Task: estimate the r²SCAN+rVV10 result for As4Te3 (R-3m, no. 166).
Answer: number of electrons in occupied 4s states per As atom 1.9, centroid of the occupied As 4s PDOS (EF = 0) -11.18 eV, number of electrons in occupied 4p states per As atom 3.1, centroid of the occupied As 4p PDOS (EF = 0) -4.31 eV, number of electrons in occupied 5s states per Te atom 1.9 and centroid of the occupied Te 5s PDOS (EF = 0) -11.66 eV

Q: What does r²SCAN+rVV10 give for the potassium actinium sulfide KAcS2 (R-3m, no. 166)?
A: The number of electrons in occupied 3p states per K atom is 6.0, the occupied K 3p band centre relative to the VBM is -12.29 eV, the number of electrons in occupied 6d states per Ac atom is 1.7, the number of electrons in occupied 5f states per Ac atom is 0.5, the occupied Ac 5f band centre relative to the VBM is -1.49 eV and the number of electrons in occupied 3p states per S atom is 4.8.

Q: What does r²SCAN give for La6PdCu intermetallic (I4/mmm, no. 139)?
A: The number of electrons in occupied 5d states per La atom is 2.3, the centroid of the occupied La 5d PDOS (EF = 0) is -1.19 eV, the number of electrons in occupied 4f states per La atom is 0.1, the centroid of the occupied La 4f PDOS (EF = 0) is -1.01 eV, the number of electrons in occupied 4d states per Pd atom is 9.2 and the centroid of the occupied Pd 4d PDOS (EF = 0) is -3.22 eV.

Q: What does r²SCAN give for Ca3Al intermetallic (Pnma, no. 62)?
A: The number of electrons in occupied 3p states per Al atom is 3.7 and the centroid of the occupied Al 3p PDOS (EF = 0) is -1.21 eV.

Task: estimate the r²SCAN+U result for the calcium actinium titanium oxide Ca3AcTi4O12 (Pm, no. 6).
Answer: number of electrons in occupied 6d states per Ac atom 1.1, centroid of the occupied Ac 6d PDOS (EF = 0) -5.94 eV, number of electrons in occupied 5f states per Ac atom 0.5, centroid of the occupied Ac 5f PDOS (EF = 0) -5.30 eV, number of electrons in occupied 3d states per Ti atom 2.0 and centroid of the occupied Ti 3d PDOS (EF = 0) -5.90 eV

Task: estimate the r²SCAN result for EuY2Cu2Al7 intermetallic (R-3m, no. 166).
Answer: number of electrons in occupied 5d states per Eu atom 2.0, centroid of the occupied Eu 5d PDOS (EF = 0) -2.67 eV, number of electrons in occupied 4f states per Eu atom 6.8, centroid of the occupied Eu 4f PDOS (EF = 0) -0.34 eV, number of electrons in occupied 4d states per Y atom 2.2 and centroid of the occupied Y 4d PDOS (EF = 0) -1.82 eV

Task: estimate the r²SCAN result for LaNiRhGaSn (P4/nmm, no. 129).
Answer: number of electrons in occupied 4d states per Rh atom 8.4, centroid of the occupied Rh 4d PDOS (EF = 0) -2.43 eV, number of electrons in occupied 4s states per Ga atom 1.2, centroid of the occupied Ga 4s PDOS (EF = 0) -6.32 eV, number of electrons in occupied 4p states per Ga atom 2.2 and centroid of the occupied Ga 4p PDOS (EF = 0) -2.67 eV

Task: estimate the r²SCAN+U+rVV10 result for the silver manganese chloride AgMnCl4 (C2/c, no. 15).
Answer: number of electrons in occupied 4d states per Ag atom 9.9, occupied Ag 4d band centre relative to the VBM -1.86 eV, number of electrons in occupied 3d states per Mn atom 5.1, occupied Mn 3d band centre relative to the VBM -4.37 eV, number of electrons in occupied 3p states per Cl atom 5.5 and occupied Cl 3p band centre relative to the VBM -2.97 eV

Q: What does r²SCAN give for Ag2AuGa intermetallic (P4/mmm, no. 123)?
A: The number of electrons in occupied 4p states per Ga atom is 2.5 and the centroid of the occupied Ga 4p PDOS (EF = 0) is -3.76 eV.

Task: estimate the r²SCAN result for the titanium zinc nitride Ti3Zn3N (Fd-3m, no. 227).
Answer: number of electrons in occupied 3d states per Ti atom 2.9, centroid of the occupied Ti 3d PDOS (EF = 0) -1.84 eV, number of electrons in occupied 3d states per Zn atom 9.9, centroid of the occupied Zn 3d PDOS (EF = 0) -7.57 eV, number of electrons in occupied 2p states per N atom 4.2 and centroid of the occupied N 2p PDOS (EF = 0) -5.03 eV

Task: estimate the r²SCAN result for SrNi2Rh (R3m).
Answer: number of electrons in occupied 3d states per Ni atom 8.8, centroid of the occupied Ni 3d PDOS (EF = 0) -1.95 eV, number of electrons in occupied 4d states per Rh atom 8.6 and centroid of the occupied Rh 4d PDOS (EF = 0) -2.73 eV

Q: What does r²SCAN give for ThCoGa (P-62m)?
A: The number of electrons in occupied 6d states per Th atom is 2.9, the centroid of the occupied Th 6d PDOS (EF = 0) is -2.44 eV, the number of electrons in occupied 5f states per Th atom is 0.6, the centroid of the occupied Th 5f PDOS (EF = 0) is -1.34 eV, the number of electrons in occupied 3d states per Co atom is 7.9 and the centroid of the occupied Co 3d PDOS (EF = 0) is -1.44 eV.

Task: estimate the r²SCAN result for Cu2ZrSe2S (C2/m, no. 12).
Answer: number of electrons in occupied 3d states per Cu atom 9.7, occupied Cu 3d band centre relative to the VBM -2.45 eV, number of electrons in occupied 4d states per Zr atom 2.8, number of electrons in occupied 4p states per Se atom 4.6, occupied Se 4p band centre relative to the VBM -3.15 eV and number of electrons in occupied 3p states per S atom 4.8

Task: estimate the r²SCAN result for CaCuSb (P63/mmc).
Answer: number of electrons in occupied 3d states per Cu atom 9.8, centroid of the occupied Cu 3d PDOS (EF = 0) -3.60 eV, number of electrons in occupied 5s states per Sb atom 1.7, centroid of the occupied Sb 5s PDOS (EF = 0) -10.35 eV, number of electrons in occupied 5p states per Sb atom 4.7 and centroid of the occupied Sb 5p PDOS (EF = 0) -3.33 eV

Q: What does r²SCAN give for Zr5Ge2Te (I4/mcm, no. 140)?
A: The number of electrons in occupied 5s states per Te atom is 1.6, the centroid of the occupied Te 5s PDOS (EF = 0) is -12.95 eV, the number of electrons in occupied 5p states per Te atom is 4.1 and the centroid of the occupied Te 5p PDOS (EF = 0) is -4.94 eV.

Task: estimate the r²SCAN+rVV10 result for C9H8N2O (P-1, no. 2).
Answer: number of electrons in occupied 2p states per C atom 2.7, occupied C 2p band centre relative to the VBM -4.82 eV, number of electrons in occupied 1s states per H atom 0.7, occupied H 1s band centre relative to the VBM -5.61 eV, number of electrons in occupied 2p states per O atom 4.6 and occupied O 2p band centre relative to the VBM -3.66 eV

Q: What does r²SCAN give for the rubidium copper titanium sulfide Rb2Cu2TiS4 (P4_2/mcm, no. 132)?
A: The number of electrons in occupied 4p states per Rb atom is 6.0, the occupied Rb 4p band centre relative to the VBM is -11.21 eV, the number of electrons in occupied 3d states per Cu atom is 9.7, the occupied Cu 3d band centre relative to the VBM is -1.83 eV, the number of electrons in occupied 3d states per Ti atom is 2.8 and the occupied Ti 3d band centre relative to the VBM is -2.67 eV.

Q: What does r²SCAN+rVV10 give for Sn(SO4)2·2H2O (P2_1/c, no. 14)?
A: The number of electrons in occupied 3p states per S atom is 1.2, the occupied S 3p band centre relative to the VBM is -5.99 eV, the number of electrons in occupied 2p states per O atom is 4.9 and the occupied O 2p band centre relative to the VBM is -3.08 eV.

Q: What does r²SCAN+rVV10 give for Ba6Pt2Br3Cl (C2/m, no. 12)?
A: The number of electrons in occupied 3p states per Cl atom is 5.8 and the centroid of the occupied Cl 3p PDOS (EF = 0) is -6.76 eV.

Q: What does r²SCAN give for Ce2VWN6 (P21/c)?
A: The number of electrons in occupied 5d states per Ce atom is 1.5, the centroid of the occupied Ce 5d PDOS (EF = 0) is -4.17 eV, the number of electrons in occupied 4f states per Ce atom is 1.0, the centroid of the occupied Ce 4f PDOS (EF = 0) is -2.03 eV, the number of electrons in occupied 3d states per V atom is 3.1 and the centroid of the occupied V 3d PDOS (EF = 0) is -3.96 eV.

Q: What does r²SCAN give for the scandium rhodium boride ScRh3B2 (P6/mmm, no. 191)?
A: The number of electrons in occupied 3d states per Sc atom is 1.7, the centroid of the occupied Sc 3d PDOS (EF = 0) is -2.21 eV, the number of electrons in occupied 4d states per Rh atom is 8.2, the centroid of the occupied Rh 4d PDOS (EF = 0) is -3.75 eV, the number of electrons in occupied 2p states per B atom is 2.4 and the centroid of the occupied B 2p PDOS (EF = 0) is -4.94 eV.

Task: estimate the r²SCAN result for La3CoSn3 (C2/m).
Answer: number of electrons in occupied 5d states per La atom 2.2, centroid of the occupied La 5d PDOS (EF = 0) -1.80 eV, number of electrons in occupied 4f states per La atom 0.1, centroid of the occupied La 4f PDOS (EF = 0) -1.45 eV, number of electrons in occupied 3d states per Co atom 7.7 and centroid of the occupied Co 3d PDOS (EF = 0) -2.47 eV

Q: What does r²SCAN give for Co2PdPtSi2 (P4mm)?
A: The number of electrons in occupied 3d states per Co atom is 8.0, the centroid of the occupied Co 3d PDOS (EF = 0) is -1.68 eV, the number of electrons in occupied 4d states per Pd atom is 9.3, the centroid of the occupied Pd 4d PDOS (EF = 0) is -3.65 eV, the number of electrons in occupied 5d states per Pt atom is 9.0 and the centroid of the occupied Pt 5d PDOS (EF = 0) is -3.85 eV.

Task: estimate the r²SCAN result for CsB3O3F2(OH)2 (P2_1/c, no. 14).
Answer: number of electrons in occupied 5p states per Cs atom 6.0, occupied Cs 5p band centre relative to the VBM -4.88 eV, number of electrons in occupied 1s states per H atom 0.4, occupied H 1s band centre relative to the VBM -6.01 eV, number of electrons in occupied 2p states per B atom 1.0 and occupied B 2p band centre relative to the VBM -4.49 eV

Task: estimate the r²SCAN+rVV10 result for Ba2BiSbTe5 (Cmc2_1, no. 36).
Answer: number of electrons in occupied 5p states per Ba atom 6.0, centroid of the occupied Ba 5p PDOS (EF = 0) -14.18 eV, number of electrons in occupied 6s states per Bi atom 2.0, centroid of the occupied Bi 6s PDOS (EF = 0) -11.77 eV, number of electrons in occupied 6p states per Bi atom 2.5 and number of electrons in occupied 5s states per Sb atom 1.9

Task: estimate the r²SCAN result for the zirconium gallium antimonide Zr6GaSb2 (P-62m, no. 189).
Answer: number of electrons in occupied 5s states per Sb atom 1.5, centroid of the occupied Sb 5s PDOS (EF = 0) -10.25 eV, number of electrons in occupied 5p states per Sb atom 3.7 and centroid of the occupied Sb 5p PDOS (EF = 0) -3.62 eV

Q: What does r²SCAN give for chlorosodalite (Na4Al3Si3O12Cl)?
A: The number of electrons in occupied 3p states per Cl atom is 5.8 and the occupied Cl 3p band centre relative to the VBM is -0.48 eV.

Task: estimate the r²SCAN result for Sc3ZrFe intermetallic (Pnma, no. 62).
Answer: number of electrons in occupied 3d states per Sc atom 1.9, centroid of the occupied Sc 3d PDOS (EF = 0) -1.33 eV, number of electrons in occupied 4d states per Zr atom 3.2, centroid of the occupied Zr 4d PDOS (EF = 0) -1.35 eV, number of electrons in occupied 3d states per Fe atom 7.0 and centroid of the occupied Fe 3d PDOS (EF = 0) -1.55 eV

Q: What does r²SCAN give for the palladium copper arsenide PdCuAs6 (C2/m, no. 12)?
A: The number of electrons in occupied 4p states per As atom is 3.3 and the centroid of the occupied As 4p PDOS (EF = 0) is -3.77 eV.

Q: What does r²SCAN+U give for the lanthanum cobalt platinum oxide La2CoPtO6 (P2_1/c, no. 14)?
A: The number of electrons in occupied 5d states per La atom is 1.1, the occupied La 5d band centre relative to the VBM is -3.56 eV, the number of electrons in occupied 4f states per La atom is 0.2, the occupied La 4f band centre relative to the VBM is -2.49 eV, the number of electrons in occupied 3d states per Co atom is 7.1 and the occupied Co 3d band centre relative to the VBM is -2.95 eV.

Q: What does r²SCAN give for Sc3GaAl intermetallic (Cmcm, no. 63)?
A: The number of electrons in occupied 3d states per Sc atom is 1.9, the centroid of the occupied Sc 3d PDOS (EF = 0) is -1.46 eV, the number of electrons in occupied 4s states per Ga atom is 1.2, the centroid of the occupied Ga 4s PDOS (EF = 0) is -6.63 eV, the number of electrons in occupied 4p states per Ga atom is 2.5 and the centroid of the occupied Ga 4p PDOS (EF = 0) is -2.51 eV.

Q: What does r²SCAN give for YScPtZn intermetallic (F-43m, no. 216)?
A: The number of electrons in occupied 4d states per Y atom is 2.5, the centroid of the occupied Y 4d PDOS (EF = 0) is -2.51 eV, the number of electrons in occupied 3d states per Sc atom is 1.8, the centroid of the occupied Sc 3d PDOS (EF = 0) is -2.12 eV, the number of electrons in occupied 5d states per Pt atom is 9.0 and the centroid of the occupied Pt 5d PDOS (EF = 0) is -3.60 eV.